Crystal & Symmetry & Method & Result \\
\hline
Zn$_{4}$S$_{3}$Cl$_{2}$ & I$\bar{4}$m2 & r²SCAN+rVV10 & unit cell volume (Z = 2) 375.7 Å³ \\
zirconium silicon selenide (ZrSiSe) & P4/nmm & PBEsol & unit cell volume 108.1 Å³; number of atoms in the cell 6; volume per atom 18.01 Å³ \\
RbMnOSe & Pmmn & r²SCAN & unit cell volume (Z = 4) 359.0 Å³; volume per atom 22.44 Å³ \\
HgO & P3221 & HSE06+D3(BJ) & cell volume 97.91 Å³; number of formula units Z 3; volume per atom 16.32 Å³ \\
Cs$_{2}$FBr & R$\bar{3}$m & r²SCAN & unit cell volume (hexagonal axes, 12 atoms) 435.4 Å³ \\
dirhodium trisulfide (Rh$_{2}$S$_{3}$) & R$\bar{3}$c & r²SCAN+rVV10 & unit cell volume (hexagonal axes, 30 atoms) 485.4 Å³; volume per atom 16.18 Å³ \\
ordered PbSi$_{0.5}$Ge$_{1.5}$ & P3m1 & PET-OMat-S (machine-learned potential) & conventional cell volume 176.3 Å³; number of atoms in the cell 6; volume per atom 29.39 Å³ \\
ordered TiPtCuIn$_{0.5}$Al$_{0.5}$ & P$\bar{4}$m2 & MACE-MPA-0 (machine-learned potential) & unit-cell volume (8 atoms) 122.7 Å³; volume per atom 15.34 Å³ \\
W2CoNi2Si4 & P3m1 & SOGGA11 & unit-cell volume (Z = 1) 131.2 Å³ \\
ordered ZrSn$_{0.5}$Si$_{0.5}$O$_{4}$ & Imm2 & PBEsol & conventional cell volume (24 atoms) 271.3 Å³; volume per atom 11.31 Å³ \\
AcMn4Sn2 & P42/mnm & r²SCAN & volume of the conventional unit cell (Z = 2) 310.0 Å³ \\
MnAl$_{6}$Ge$_{2}$ & P$\bar{6}$2m & WC & conventional cell volume (9 atoms) 143.1 Å³; volume per atom 15.90 Å³ \\
Sr$_{8}$V$_{6}$O$_{19}$ & C2/m & r²SCAN & cell volume V (Z = 2) 829.0 Å³; volume per atom 12.56 Å³ \\
Gd$_{3}$O & P6$_{3}$22 & optPBE-vdW & cell volume 194.7 Å³; number of formula units Z 2; volume per atom 24.34 Å³ \\
Au5Ge & R32 & optB88-vdW & unit cell volume (hexagonal axes) 331.6 Å³; number of formula units Z 3 \\
BiSAt & P2$_{1}$/m & r²SCAN & volume of the unit cell (6 atoms) 231.4 Å³ \\